At the DFT (r2SCAN) level, Li4 O4 Rh1 [P1̄, No. 2] shows a distance between the nearest lithium and oxygen atoms of 1.91 Å and a distance between the nearest rhodium and oxygen atoms of 1.99 Å.
According to DFT (r2SCAN), LaHf2Rh2 [I4/mmm] has a C11 of 166 GPa, a C12 of 103 GPa, a C13 of 89.8 GPa, a C33 of 135 GPa, a C44 of 21.6 GPa and a C66 of 39.4 GPa.
According to PET-OMat-S (machine-learned potential), Al3 As1 P2 [P3m1, No. 156] (remark: without LO-TO splitting) has a highest phonon wavenumber at q = 0 (without LO–TO splitting) of 427 cm^-1.
At the DFT (r2SCAN) level, Al1 Au8 Ti2 [Immm, No. 71] shows an EFG Vzz (Ti) of -2.43 ×10²¹ V/m², a titanium electric field gradient (EFG) asymmetry parameter of 0.50, an absolute value of the nuclear quadrupole coupling constant of titanium of 14.5 MHz, a maximum titanium nuclear quadrupole resonance (NQR) frequency of 3.03 MHz, an EFG Vzz (Al) of 3.35 ×10²¹ V/m² and an aluminum electric field gradient (EFG) asymmetry parameter of 0.24.
According to DFT-PBEsol, Ir3 Mg1 Nb2 [P4/mmm, No. 123] has a DOS within ~0.2 eV of EF of 0.792 states/eV per atom, a Voigt–Reuss–Hill shear modulus of 91.13 GPa, a Young's modulus E in the Hill approximation of 238.5 GPa, an elastic stiffness constant C11 of 315.8 GPa, an elastic stiffness constant C12 of 154.8 GPa and an elastic stiffness constant C13 of 162.4 GPa.
According to DFT (r2SCAN), the Nb 3d core level of Nb2GaC MAX phase [P63/mmc] (reference: niobium, in space group 229) has a binding energy below the Fermi energy of 203.43 eV, a core-level shift (CLS) of 1.13 eV, an initial-state contribution to the binding energy shift of 1.11 eV and a screening contribution to the core-level shift of 0.03 eV.
According to hybrid DFT (HSE06), Ag3P2S8 [P-3m1] has a calculated energy gap of 0.48 eV.
At the r2SCAN+rVV10 level, Ba2 Bi1 In1 O6 [Fm3̄m, No. 225] shows a magnetic moment per atom of 0.00 μB per atom.
At the DFT (r2SCAN) level, Ge [I4/mmm, No. 139] shows a unit-cell parameter a of 6.943 Å, a lattice parameter c of 4.011 Å, a density of 4.990 g/cm^3, an average nearest-neighbour interatomic distance of 2.446 Å and an average distance from Ge to its 4 nearest neighbors of 2.464 Å. In the lab, Ge (cubic, Fd-3m) shows a density of 5.323 g/cm³ (298 K).
At the DFT (r2SCAN) level, B1 Li1 O6 Si2 [P2₁, No. 4] shows a silicon 3p occupation number per atom of 0.9, a VBM-referenced center of mass of the occupied Si 3p partial DOS of -4.81 eV, a boron 2p occupation number per atom of 1.0, a VBM-referenced center of mass of the occupied B 2p partial DOS of -5.45 eV, an oxygen 2p occupation number per atom of 5.1 and a VBM-referenced center of mass of the occupied O 2p partial DOS of -2.90 eV.
According to DFT (r2SCAN), RuCuP [Pmn21] has a CIE L* of 77, a CIELAB red-green coordinate a* of -2, a colour coordinate b* of 6 and a C* value in CIELAB color space of 6.
At the r2SCAN with spin–orbit coupling level, Co1 Ta1 Ti4 [Cmmm, No. 65] shows a spin-only saturation magnetization μ₀M_s of 0.15 T.
At the r2SCAN+rVV10 level, P6/mmm SrPd5(0001) on R-3m NaLuS2(10-14) shows a minimum atom–atom distance between film and substrate of 2.32 Å and an interface dipole Δ of 1.26 eV.
At the r2SCAN+U level, ScUF6 [Fm-3m] shows a ΔEf of -4.06 eV/atom.
At the DFT (r2SCAN) level, Mn3 Ni3 S8 [R3̄m, No. 166] shows a nickel 3d occupation number per atom of 8.6, a band center ε_3d − EF of occupied Ni states of -2.29 eV, a manganese 3d occupation number per atom of 5.3, a band center ε_3d − EF of occupied Mn states of -3.67 eV, a sulfur 3p occupation number per atom of 4.7 and a band center ε_3p − EF of occupied S states of -4.18 eV.
According to hybrid DFT (HSE06), ordered ScSb₀.₇₅P₀.₂₅ [Cmmm, No. 65] has a calculated energy gap of 0.00 eV.
At the hybrid DFT (HSE06) level, C₁₃H₁₃F₂NO₅ [P1̄, No. 2] shows a calculated minimum vertical gap between the valence and conduction bands of 3.33 eV and a calculated fundamental gap including spin–orbit effects of 3.23 eV.
At the DFT (r2SCAN) level, Cu6 Ta1 Zr2 [P6/mmm, No. 191] shows a Fermi-level density of states of 0.43 per eV per atom.
At the DFT (r2SCAN) level, Ca3Pt9B2As [P-3m1] shows a ΔEf of -0.73 eV/atom.
At the r2SCAN+U level, Ca2 Fe1 O6 Os1 [P2₁/m, No. 11] shows an elastic shear modulus of 85 GPa and a Young's modulus E of 220 GPa.
According to DFT (r2SCAN), a neutral missing copper atom in tetragonal Cu₂CdGeSe₄ (under copper-rich conditions) has an unrelaxed formation energy E_f of 0.48 eV.
According to r2SCAN+rVV10, CrSbS4 [C2/m] has a hole effective mass at 5° from the a* axis of 0.47 m₀, a hole mass along the b-axis of 2.8 m₀ and a hole effective mass at 5 degrees from the crystallographic c direction of 4.5 m₀.
According to DFT-PBEsol, In4AlSb5 [I-4m2] (+1.5% shear strain between [110] and [001]) has a frequency of the lowest Γ-point optical mode (negative values denote imaginary frequencies) of 33.98 cm^-1.
At the DFT-PBEsol level, Ge1 Pt3 Y1 [P4mm, No. 99] shows a volume of 18.3 Å³/atom.
According to r2SCAN with spin–orbit coupling, holes in Pb1 Se2 [Pa3̄, No. 205] (remark: The undoped crystal's own electrons and holes change the coefficient by 10 μV/K or more up to 10¹⁸ per cm³ at 300 K, up to 10¹⁹ at 600 K and up to 10¹⁹ at 900 K, and the second set's often at heavier doping and lower temperature too. Those values hang on the gap, and on giving electrons and holes the same relaxation time. r2SCAN usually makes a gap too narrow. HSE06 gives these bands a gap of 0.32 eV) has a thermopower at 600 K for a doping level of 1e+18 cm⁻³ of 123 μV K⁻¹, a thermopower at 600 K for a doping level of 1e+19 cm⁻³ of 213 μV K⁻¹ and a thermopower at 600 K for a doping level of 1e+20 cm⁻³ of 107 μV K⁻¹.
According to r2SCAN+rVV10, In2Se3 [R-3c] (at 600 K) has a lattice thermal conductivity κL of an individual 100 nm crystallite along the a axis of 0.91 W/(m·K), a b-axis κph within one 100 nm crystallite of 0.91 W/(m·K) and a c-axis lattice thermal conductivity of a single 100 nm grain of 0.96 W/(m·K).
At the DFT (r2SCAN) level, Al2 Ca1 N2 [P6₃/mmc, No. 194] shows a magnetic moment per atom of 0.00 μB per atom.
According to r2SCAN+rVV10 and r2SCAN, Be1 Cd3 Te4 [I4̄2m, No. 121] (remark: signs depend on the cell's orientation) has a piezoelectric charge constant (d14) of -3.6 pC/N and a piezoelectric charge constant (d36) of -1.6 pC/N.
At the DFT (r2SCAN) level, CsVOF4 [Pnma] (remark: has imaginary modes) shows a most negative phonon frequency of -32 cm^-1, a phonon cut-off frequency ν_max of 1086 cm^-1 and a frequency of the uppermost LO branch as q → 0 of 1086 cm^-1.
According to r2SCAN+rVV10, Al1 K2 Rb1 Sb2 [Ibam, No. 72] has an electron effective mass of 0.21 m₀.
At the hybrid DFT (HSE06) level, S on N's site in Li2CN2 [I4/mmm] shows a charge-state transition level (0/+) referenced to the VBM of 2.91 eV, a charge-state transition level (0/+) under the CBM of 1.98 eV, a charge-state transition level (-/0) referenced to the VBM of 3.31 eV and a charge-state transition level (-/0) under the CBM of 1.58 eV.
At the r2SCAN+rVV10 level, As3 B5 In3 N5 [P3m1, No. 156] shows a DOS within ~0.4 eV of EF of 0.302 states/eV per atom.